Calculations on rhombohedral BiTe₃Y (R3m, rhombohedral) with HSE06+D3 yield a cell volume (hexagonal axes) of 480.3 Å³ and a number of atoms in the cell of 15.
Calculations on cubic Rh (Im-3m, cubic) with DFT (r2SCAN) yield a cell volume of 28.58 Å³ and a number of atoms in the cell of 2.
With optB86b-vdW, we obtain for orthorhombic VWZr (Imma, orthorhombic) a cell volume of 207.5 Å³ and a number of atoms in the cell of 12.
Calculations on orthorhombic AlPd₈Sb₂ (Immm, orthorhombic) with DFT (r2SCAN) yield a cell volume of 359.5 Å³ and a number of formula units Z of 2.
With DFT-PBEsol, we obtain for orthorhombic Ba₂CsIr₂Si₇ (Cmcm, orthorhombic) a cell volume of 1036 Å³, a number of atoms in the cell of 48 and a volume per atom of 21.58 Å³.
Calculations on monoclinic CaGa₂Nd₂Ni₄ (C2/m, monoclinic) with DFT-PBEsol yield a cell volume of 323.1 Å³ and a number of formula units Z of 2.
Calculations on hexagonal C₂CsNiRb (P-6m2, hexagonal) with DFT (r2SCAN) yield a cell volume of 127.8 Å³ and a number of atoms in the cell of 5.
Calculations on orthorhombic NbO₅Ta (Pmc2₁, orthorhombic) with PET-MAD-S 1.6 (machine-learned potential) yield a cell volume of 250.6 Å³ and a number of atoms in the cell of 14.